First-principles data

Cs2Pb2Se2Te (No. 12) by r2SCAN+rVV10 shifted to the HSE06 gap => refractive index at long wavelengths 2.77, electronic permittivity 7.67, refractive index at 589 nm 3.78, birefringence at long wavelengths 0.421, birefringence at 589 nm 1.713, onset of direct absorption at 1 per μm 1.58 eV
Ba2InS5Sc (No. 36) by r2SCAN+rVV10 shifted to the HSE06 gap => refractive index at long wavelengths 2.35, electronic permittivity 5.54, refractive index at 589 nm 2.49, birefringence at long wavelengths 0.038, birefringence at 589 nm 0.053, Abbe number 13
FI2U (No. 160) by r2SCAN+rVV10 shifted to the HSE06 gap => refractive index at long wavelengths 2.14, electronic permittivity 4.58, refractive index at 589 nm 2.37, birefringence at long wavelengths 0.051, birefringence at 589 nm 0.331, onset of direct absorption at 1 per μm 2.16 eV
C24H26Br2Si2 (No. 2) by r2SCAN+rVV10 shifted to the HSE06 gap => refractive index at long wavelengths 1.82, electronic permittivity 3.32, refractive index at 589 nm 1.93, birefringence at long wavelengths 0.342, birefringence at 589 nm 0.509, Abbe number 6.4
Ba2CrSe4 (Pnma) by r2SCAN+rVV10 shifted to the HSE06 gap => refractive index at long wavelengths 2.78, electronic permittivity 7.74, refractive index at 589 nm 2.48, birefringence at long wavelengths 0.231, birefringence at 589 nm 0.202, onset of direct absorption at 1 per μm 1.29 eV
AsBrCaO2 (No. 11) by r2SCAN shifted to the HSE06 gap => refractive index at long wavelengths 1.93, electronic permittivity 3.74, refractive index at 589 nm 1.98, birefringence at long wavelengths 0.132, birefringence at 589 nm 0.149, Abbe number 30
BaO6PtU (No. 163) by r2SCAN shifted to the HSE06 gap => refractive index at long wavelengths 2.09, electronic permittivity 4.35, refractive index at 589 nm 2.16, birefringence at long wavelengths 0.178, birefringence at 589 nm 0.208, Abbe number 21
Ag8Ba2Se7 (No. 31) by r2SCAN shifted to the HSE06 gap => refractive index at long wavelengths 2.86, electronic permittivity 8.20, refractive index at 589 nm 3.59, birefringence at long wavelengths 0.281, birefringence at 589 nm 0.576, onset of direct absorption at 1 per μm 1.62 eV
low-temperature clinopyroxene CrLiO6Si2 by r2SCAN+U shifted to the HSE06 gap => refractive index at long wavelengths 1.73, electronic permittivity 3.00, refractive index at 589 nm 1.75, birefringence at long wavelengths 0.008, birefringence at 589 nm 0.010, Abbe number 54
AuPSe4 (P-1) by r2SCAN+rVV10 shifted to the HSE06 gap => refractive index at long wavelengths 2.78, electronic permittivity 7.73, refractive index at 589 nm 3.43, birefringence at long wavelengths 0.733, birefringence at 589 nm 1.481, onset of direct absorption at 1 per μm 1.89 eV
Cl8RbTlV2 (No. 148) by r2SCAN+U+rVV10 shifted to the HSE06 gap => refractive index at long wavelengths 1.77, electronic permittivity 3.14, refractive index at 589 nm 1.82, birefringence at long wavelengths 0.009, birefringence at 589 nm 0.011, Abbe number 21
Rb3WF8 (Cmc21) by r2SCAN+U shifted to the HSE06 gap => refractive index at long wavelengths 1.54, electronic permittivity 2.37, refractive index at 589 nm 1.55, birefringence at long wavelengths 0.013, birefringence at 589 nm 0.019, onset of direct absorption at 1 per μm 3.60 eV
Ac2F8Ge (No. 5) by r2SCAN shifted to the HSE06 gap => refractive index at long wavelengths 1.64, electronic permittivity 2.70, refractive index at 589 nm 1.66, birefringence at long wavelengths 0.023, birefringence at 589 nm 0.021, Abbe number 57
CGd2N2O2 (No. 194) by r2SCAN shifted to the HSE06 gap => refractive index at long wavelengths 1.99, electronic permittivity 3.97, refractive index at 589 nm 2.03, birefringence at long wavelengths 0.312, birefringence at 589 nm 0.342, Abbe number 35
Cd2F8Pd (No. 12) by r2SCAN shifted to the HSE06 gap => refractive index at long wavelengths 1.73, electronic permittivity 2.98, refractive index at 589 nm 1.77, birefringence at long wavelengths 0.096, birefringence at 589 nm 0.107, Abbe number 25
Li5Ni7O12 (No. 5) by r2SCAN+U shifted to the HSE06 gap => refractive index at long wavelengths 2.61, electronic permittivity 6.79, refractive index at 589 nm 3.18, birefringence at long wavelengths 0.386, birefringence at 589 nm 0.873, onset of direct absorption at 1 per μm 1.94 eV
Rb4BaPu3O12 (Im-3m) by r2SCAN shifted to the HSE06 gap => refractive index at long wavelengths 2.23, electronic permittivity 4.96, refractive index at 589 nm 3.05, onset of direct absorption at 1 per μm 2.14 eV, computed onset above band gap 0.21 eV, onset of direct absorption at 10 per μm 2.17 eV
AgCa2O6Te (No. 1) by r2SCAN shifted to the HSE06 gap => refractive index at long wavelengths 2.16, electronic permittivity 4.68, refractive index at 589 nm 2.84, birefringence at long wavelengths 0.339, birefringence at 589 nm 1.902, onset of direct absorption at 1 per μm 2.05 eV
CsScP2Se3S4 (C2) by r2SCAN+rVV10 shifted to the HSE06 gap => refractive index at long wavelengths 2.29, electronic permittivity 5.25, refractive index at 589 nm 2.44, birefringence at long wavelengths 0.155, birefringence at 589 nm 0.234, onset of direct absorption at 1 per μm 2.79 eV
AgLiO8Tc2 (No. 164) by r2SCAN shifted to the HSE06 gap => refractive index at long wavelengths 2.10, electronic permittivity 4.41, refractive index at 589 nm 2.19, birefringence at long wavelengths 0.108, birefringence at 589 nm 0.153, Abbe number 15
MnNa2S3 (No. 12) by r2SCAN shifted to the HSE06 gap => refractive index at long wavelengths 2.99, electronic permittivity 8.95, refractive index at 589 nm 2.88, birefringence at long wavelengths 0.473, birefringence at 589 nm 0.460, onset of direct absorption at 1 per μm 1.62 eV
Br2ErSe2Tb (No. 25) by r2SCAN+rVV10 shifted to the HSE06 gap => refractive index at long wavelengths 2.23, electronic permittivity 4.96, refractive index at 589 nm 2.34, birefringence at long wavelengths 0.188, birefringence at 589 nm 0.257, Abbe number 14
Mn2PaSe6Tl3 (No. 12) by r2SCAN+rVV10 shifted to the HSE06 gap => refractive index at long wavelengths 3.06, electronic permittivity 9.38, refractive index at 589 nm 3.85, birefringence at long wavelengths 0.148, birefringence at 589 nm 0.034, onset of direct absorption at 1 per μm 1.92 eV
ordered Cs1.5K0.5Po (No. 115) by r2SCAN shifted to the HSE06 gap + spin-orbit coupling => refractive index at long wavelengths 2.03, electronic permittivity 4.10, refractive index at 589 nm 2.39, birefringence at long wavelengths 0.001, birefringence at 589 nm 0.004, onset of direct absorption at 1 per μm 2.01 eV